Computed values

## rubidium zinc indium oxide RbZnInO3 (space group P21/m)
r2SCAN meta-GGA results
calculated bandgap energy: 1.81 eV

## Mg2Au9Zn3 (space group C222)
r2SCAN meta-GGA results
average imaginary part of the interband relative permittivity (800–2500 nm): 45

## Mg3ZnO4 (space group Pmm2), -1.5% biaxial strain in the (001) plane
WC results
strain energy: 2.927 meV/atom
mean biaxial stress (tension positive): -2.750 GPa

## La3ZnIn2 (space group P4/mmm)
r2SCAN meta-GGA results
calculated bandgap energy: 0.00 eV

## CuGa12Al6 intermetallic (space group R-3)
r2SCAN meta-GGA results
Drude plasma energy ħΩ_p: 5.33 eV
root-mean-square Fermi velocity: 7.40 ×10⁵ m/s
product of resistivity and mean free path: 13.8 ×10⁻¹⁶ Ω m²
minimum unscreened plasma frequency: 5.32 eV
plasma frequency along the direction where it is highest: 5.34 eV
ρ_0λ along the best axis: 13.7 ×10⁻¹⁶ Ω m²

## Ba2Tl intermetallic (space group I4/mmm)
vdW-DF3-opt2 results
atomic volume: 45.0 Å³/atom

## Ni2AuAl4 intermetallic (space group R-3m), lattice parameters set to Ni2CuAl4 values
DFT-LDA results
density of states within about 0.2 eV of the Fermi energy: 0.447 states/eV per atom

## K2LiAg3V2O8 (space group P-4)
DFT (PBEsol) results
m_e*: 0.85 m₀